Computed values

r2SCAN gives Nb6WIr [Amm2] an electric field gradient V_zz at W of -13.3 ×10²¹ V/m² and an asymmetry parameter of the electric field gradient at W of 0.02. r2SCAN gives Y4IrTe [Pnma] an electric field gradient V_zz at Te of -8.33 ×10²¹ V/m² and an asymmetry parameter of the electric field gradient at Te of 0.71. r2SCAN predicts that Mn3InSb5 [P6/mmm] has an electric field gradient V_zz at Mn of -5.66 ×10²¹ V/m², an asymmetry parameter of the electric field gradient at Mn of 0.33, a Mn quadrupolar coupling magnitude of 45.1 MHz, a max. NQR freq. (Mn) of 13.3 MHz, an electric field gradient V_zz at In of -2.74 ×10²¹ V/m² and an asymmetry parameter of the electric field gradient at In of 0.00. r2SCAN gives FeCuSb [P4/nmm] an electric field gradient V_zz at Fe of 0.50 ×10²¹ V/m², an asymmetry parameter of the electric field gradient at Fe of 0.00, an electric field gradient V_zz at Cu of -1.35 ×10²¹ V/m², an asymmetry parameter of the electric field gradient at Cu of 0.00, a Cu quadrupolar coupling magnitude of 7.17 MHz and a max. NQR freq. (Cu) of 3.58 MHz. r2SCAN+rVV10 gives Pu(IO3)4 [P42/n] an electric field gradient V_zz at I of -54.5 ×10²¹ V/m², an asymmetry parameter of the electric field gradient at I of 0.27, an I quadrupolar coupling magnitude of 907 MHz and a max. NQR freq. (I) of 268 MHz. r2SCAN predicts that Zn2Ga7Al2 [C2/m] has an electric field gradient V_zz at Zn of -1.27 ×10²¹ V/m², an asymmetry parameter of the electric field gradient at Zn of 0.68, a Zn quadrupolar coupling magnitude of 3.75 MHz, a max. NQR freq. (Zn) of 1.05 MHz, an electric field gradient V_zz at Al of -1.20 ×10²¹ V/m² and an asymmetry parameter of the electric field gradient at Al of 0.68. r2SCAN predicts that LaNiPdSnSb [P4/nmm] has an electric field gradient V_zz at La of 2.50 ×10²¹ V/m², an asymmetry parameter of the electric field gradient at La of 0.00, a La quadrupolar coupling magnitude of 12.4 MHz, a max. NQR freq. (La) of 2.67 MHz, an electric field gradient V_zz at Ni of -1.05 ×10²¹ V/m² and an asymmetry parameter of the electric field gradient at Ni of 0.00. r2SCAN+U+rVV10 predicts that TlIn2CrBr6 [P21/c] has an electric field gradient V_zz at Cr of 0.79 ×10²¹ V/m², an asymmetry parameter of the electric field gradient at Cr of 0.77, a Cr quadrupolar coupling magnitude of 2.87 MHz and a max. NQR freq. (Cr) of 1.57 MHz. r2SCAN gives Rh4CuGa3 [R-3m] an electric field gradient V_zz at Cu of -0.44 ×10²¹ V/m², an asymmetry parameter of the electric field gradient at Cu of 0.00, a Cu quadrupolar coupling magnitude of 2.33 MHz and a max. NQR freq. (Cu) of 1.16 MHz. r2SCAN predicts that MgTiAuIn [P4mm] has an electric field gradient V_zz at Mg of 0.31 ×10²¹ V/m², an asymmetry parameter of the electric field gradient at Mg of 0.17, a Mg quadrupolar coupling magnitude of 1.49 MHz, a max. NQR freq. (Mg) of 0.443 MHz, an electric field gradient V_zz at Ti of 1.35 ×10²¹ V/m² and an asymmetry parameter of the electric field gradient at Ti of 0.11. r2SCAN predicts that LaSc3Ag2 [P4/mmm] has an electric field gradient V_zz at La of -10.9 ×10²¹ V/m², an asymmetry parameter of the electric field gradient at La of 0.00, a La quadrupolar coupling magnitude of 54.3 MHz, a max. NQR freq. (La) of 11.6 MHz, an electric field gradient V_zz at Ag of -1.23 ×10²¹ V/m² and an asymmetry parameter of the electric field gradient at Ag of 0.00. r2SCAN gives Ir3Te2Se4 [C2/m] an electric field gradient V_zz at Te of 32.4 ×10²¹ V/m² and an asymmetry parameter of the electric field gradient at Te of 0.16. r2SCAN predicts that Sc3AlC3 [Pnma] has an electric field gradient V_zz at Al of 2.63 ×10²¹ V/m², an asymmetry parameter of the electric field gradient at Al of 0.20, an Al quadrupolar coupling magnitude of 9.34 MHz and a max. NQR freq. (Al) of 2.78 MHz. r2SCAN gives Cu2FeSnS4 [I-42m] an electric field gradient V_zz at Cu of -0.69 ×10²¹ V/m², an asymmetry parameter of the electric field gradient at Cu of 0.08, a Cu quadrupolar coupling magnitude of 3.66 MHz, a max. NQR freq. (Cu) of 1.83 MHz, an electric field gradient V_zz at Fe of -12.8 ×10²¹ V/m² and an asymmetry parameter of the electric field gradient at Fe of 0.02. r2SCAN gives ordered YGe0.25Si0.75 [Pmm2] an electric field gradient V_zz at Ge of -8.34 ×10²¹ V/m², an asymmetry parameter of the electric field gradient at Ge of 0.30, a Ge quadrupolar coupling magnitude of 39.5 MHz and a max. NQR freq. (Ge) of 6.54 MHz. r2SCAN predicts that V3B3C [Cmcm] has an electric field gradient V_zz at C of -1.39 ×10²¹ V/m² and an asymmetry parameter of the electric field gradient at C of 0.01. r2SCAN+U predicts that NiCoAsO6 [P-31c] has an electric field gradient V_zz at O of -8.65 ×10²¹ V/m², an asymmetry parameter of the electric field gradient at O of 0.42, an O quadrupolar coupling magnitude of 5.35 MHz and a max. NQR freq. (O) of 1.55 MHz. r2SCAN gives Nb4InGaB2 [P-6m2] an electric field gradient V_zz at In of -20.6 ×10²¹ V/m², an asymmetry parameter of the electric field gradient at In of 0.00, an In quadrupolar coupling magnitude of 385 MHz, a max. NQR freq. (In) of 64.2 MHz, an electric field gradient V_zz at Ga of -13.8 ×10²¹ V/m² and an asymmetry parameter of the electric field gradient at Ga of 0.00. r2SCAN predicts that La2RhIr4B4 [Fmmm] has an electric field gradient V_zz at La of -20.8 ×10²¹ V/m², an asymmetry parameter of the electric field gradient at La of 0.93, a La quadrupolar coupling magnitude of 104 MHz, a max. NQR freq. (La) of 20.2 MHz and an electric field gradient V_zz at Rh of -7.23 ×10²¹ V/m². r2SCAN gives Fe6CoRu [R-3m] an electric field gradient V_zz at Co of 0.04 ×10²¹ V/m², an electric field gradient V_zz at Ru of -0.28 ×10²¹ V/m², an asymmetry parameter of the electric field gradient at Ru of 0.00, a Ru quadrupolar coupling magnitude of 3.10 MHz and a max. NQR freq. (Ru) of 0.930 MHz. r2SCAN predicts that LaHoPdSe3 [P21/m] has an electric field gradient V_zz at La of 7.05 ×10²¹ V/m², an asymmetry parameter of the electric field gradient at La of 0.64, a La quadrupolar coupling magnitude of 35.1 MHz and a max. NQR freq. (La) of 7.20 MHz. r2SCAN predicts that Sc8As3Te4S [R-3m] has an electric field gradient V_zz at As of -0.49 ×10²¹ V/m², an asymmetry parameter of the electric field gradient at As of 0.81, an As quadrupolar coupling magnitude of 3.70 MHz, a max. NQR freq. (As) of 2.04 MHz, an electric field gradient V_zz at S of -0.37 ×10²¹ V/m² and an asymmetry parameter of the electric field gradient at S of 0.00. r2SCAN predicts that CeMgTcN3 [P21/m] has an electric field gradient V_zz at Mg of 1.53 ×10²¹ V/m², an asymmetry parameter of the electric field gradient at Mg of 0.38, a Mg quadrupolar coupling magnitude of 7.35 MHz, a max. NQR freq. (Mg) of 2.15 MHz, an electric field gradient V_zz at Tc of 8.68 ×10²¹ V/m² and an asymmetry parameter of the electric field gradient at Tc of 0.23. r2SCAN+rVV10 predicts that Y2CuInTe4 [Cmcm] has an electric field gradient V_zz at Y of -0.32 ×10²¹ V/m², an asymmetry parameter of the electric field gradient at Y of 0.11, an electric field gradient V_zz at Cu of 2.17 ×10²¹ V/m², an asymmetry parameter of the electric field gradient at Cu of 0.78, a Cu quadrupolar coupling magnitude of 11.6 MHz and a max. NQR freq. (Cu) of 6.35 MHz.